At the r2SCAN level, NiAs-type MgSe (space group P63/mmc) (at 300 K) shows an a-axis lattice thermal conductivity of 4.3 W/(m K), a κL along b of 4.3 W/(m K) and a lattice part of the thermal conductivity along c of 6.1 W/(m K).